Formula & Space group & Method & Result \\
\hline
Y2Mo3Ge4 & Pnma & DFT (r2SCAN) & unit cell volume (Z = 4) 637.9 Å³ \\
SrAl2Se4 & I422 & r²SCAN+rVV10 & volume of the conventional unit cell 370.3 Å³; number of formula units Z 2 \\
SmTeI & Pmmn & r²SCAN+rVV10 & unit cell volume 237.9 Å³; number of formula units Z 2; volume per atom 39.65 Å³ \\
CoNiSi4 & R-3m & DFT (r2SCAN) & unit cell volume (hexagonal axes, Z = 3) 227.7 Å³; volume per atom 12.65 Å³ \\
TaReAl10 & P312 & DFT (LDA) & volume of the unit cell 178.7 Å³; number of atoms in the cell 12 \\
Ta4Mn & I4/m & DFT (PBEsol) & conventional cell volume (Z = 2) 162.6 Å³ \\
Fe4Co3Ni & P4/mmm & DFT (PBEsol) & cell volume V 87.99 Å³; number of formula units Z 1 \\
B1 ScS & - & DFT (PBEsol) & unit cell volume (8 atoms) 136.2 Å³ \\
MnRu3 & Pmmn & DFT (r2SCAN) & unit cell volume (8 atoms) 102.7 Å³ \\
HfC12 & Fm-3m & DFT (r2SCAN) & cell volume V (52 atoms) 368.6 Å³; volume per atom 7.088 Å³ \\
Na5AsO4Te & P4/nmm & DFT (r2SCAN) & unit cell volume 439.9 Å³; number of formula units Z 2; volume per atom 19.99 Å³ \\
W2Cu5Pt7Pd2 & I-42m & DFT (PBEsol) & unit cell volume 446.0 Å³; number of atoms in the cell 32 \\
InAuPdSn & P3m1 & DFT (PBEsol) & cell volume (Z = 1) 83.21 Å³ \\
YSc2N & R-3m & rev-vdW-DF2 & unit cell volume (hexagonal axes) 231.2 Å³; number of formula units Z 3; volume per atom 19.27 Å³ \\
HgCl & C2/c & r²SCAN+rVV10 & cell volume (16 atoms) 428.0 Å³; volume per atom 26.75 Å³ \\
BiOF & P4mm & DFT (PBE) & unit cell volume (18 atoms) 292.3 Å³; volume per atom 16.24 Å³ \\